formula & symmetry & system & theory & r2SCAN electron-phonon coupling constant λ including any spin-orbit correction \\
\hline
intermetallic SrPd & Pm$\bar{3}$m & spin-orbit: if heavy & linear response in r²SCAN & 0.13 \\